{"compound": "3R-GaSe", "system": "Pt replacing Ga (Pt_Ga) (site 1 of 2), 1 of 14 replaced", "method": "PBEsol", "net μ_spin per cell [μ_B]": 0.997, "highest spin moment of any atom [μ_B]": 0.366}
{"compound": "In4NP2Bi", "space_group": "Pmm2", "method": "HSE06", "K0 [GPa]": 66}
{"compound": "zinc-blende ZnTe", "system": "H-P pair (Hᵢ–P_Te)", "method": "HSE06", "complex binding energy for P_Te′ + Hᵢ• -> (P_Te–Hᵢ)× (positive if bound) [eV]": 1.32, "complex binding energy for P_Te′ + Hᵢ′ -> (P_Te–Hᵢ)′′ (positive if bound) [eV]": -0.28}
{"compound": "TlV2(P2O7)2", "space_group": "P-1", "method": "r2SCAN+U", "E_hull [meV atom⁻¹]": 0.0, "D_calc [g/cm3]": 4.10, "formation energy with SOC [eV per atom]": -2.418}
{"compound": "SnC", "space_group": "No. 136", "system": "uniaxial [001] strain of +1%", "method": "rev-vdW-DF2", "V/N [Å^3/atom]": 17.1}
{"compound": "Rb₃CaSn₂Br₉", "space_group": "No. 164", "method": "r2SCAN+rVV10", "energy separation between the two highest valence bands [eV]": 1.85}
{"compound": "LaNiAl₃", "space_group": "No. 62", "method": "r²SCAN", "zz component of the La electric-field-gradient tensor in its principal axis system [×10²¹ V/m²]": 11.5, "quadrupole asymmetry parameter for lanthanum": 0.50, "size of the La NMR quadrupolar coupling CQ [MHz]": 57.1, "highest nuclear quadrupole resonance frequency of lanthanum [MHz]": 11.9, "zz component of the Ni electric-field-gradient tensor in its principal axis system [×10²¹ V/m²]": 2.18, "quadrupole asymmetry parameter for nickel": 0.12}
{"compound": "Bi₃AlO₆", "space_group": "No. 36", "system": "electrons in the conduction band", "method": "r2SCAN + spin-orbit coupling", "thermoelectric power (TEP) at 900 K with doping of 1e+18 per cubic centimetre [μV K⁻¹]": -730, "thermoelectric power (TEP) at 900 K with doping of 1e+19 per cubic centimetre [μV K⁻¹]": -532, "thermoelectric power (TEP) at 900 K with doping of 1e+20 per cubic centimetre [μV K⁻¹]": -334, "thermoelectric power (TEP) at 900 K with doping of 1e+21 per cubic centimetre [μV K⁻¹]": -141}
{"compound": "BaAuCrTe₃", "space_group": "No. 11", "method": "r2SCAN+rVV10", "zz component of the Ba electric-field-gradient tensor in its principal axis system [×10²¹ V/m²]": 3.80, "quadrupole asymmetry parameter for barium": 0.51, "size of the Ba NMR quadrupolar coupling CQ [MHz]": 21.7, "highest nuclear quadrupole resonance frequency of barium [MHz]": 11.3, "zz component of the Cr electric-field-gradient tensor in its principal axis system [×10²¹ V/m²]": -0.99, "quadrupole asymmetry parameter for chromium": 0.59}
{"compound": "Ca₂MoO₅", "space_group": "No. 5", "system": "start: r²SCAN", "method": "GW (G₀W₀@r2SCAN)", "calculated energy band gap [eV]": 5.32}
{"compound": "I4/mmm ZrH2(101) on P42/mnm GeO2(100)", "method": "r2SCAN+rVV10", "remark": "this method failed a lab check: work of separation", "ideal work of separation (W_sep) [J/m^2]": 1.90}
{"compound": "Au5ZnSb", "space_group": "P4/mmm", "method": "r²SCAN", "V/N [Å^3/atom]": 19.3}
{"compound": "RbHoS₂", "space_group": "No. 166", "system": "valence-band holes", "method": "r2SCAN + spin-orbit coupling", "thermoelectric power (TEP) at room temperature with doping of 1e+18 per cubic centimetre [μV K⁻¹]": 503, "thermoelectric power (TEP) at room temperature with doping of 1e+19 per cubic centimetre [μV K⁻¹]": 311, "thermoelectric power (TEP) at room temperature with doping of 1e+20 per cubic centimetre [μV K⁻¹]": 155, "thermoelectric power (TEP) at room temperature with doping of 1e+21 per cubic centimetre [μV K⁻¹]": 47}
{"compound": "In₄AlGaP₂As₄", "space_group": "No. 8", "system": "(001) plane strained biaxially by -0.75%", "method": "HSE06", "d_max from As to its first coordination shell [angstrom]": 2.637, "relative change in the (001) interplanar spacing [%]": 0.413}
{"compound": "ferroelectric LiNbO₃", "space_group": "No. 161", "system": "Ta replacing Li (Ta_Li), in the growth regime where the defect forms most readily", "method": "r2SCAN with HSE06 band edges", "remark": "further charges may be stable", "energy of formation for net charge +4 with the electron chemical potential at the VBM [eV]": -14.42, "energy of formation for net charge +3 with the electron chemical potential at the VBM [eV]": -10.32}
{"compound": "Bi₂Se₂S", "space_group": "No. 62", "method": "r2SCAN+rVV10", "E_form [eV per atom]": -0.43}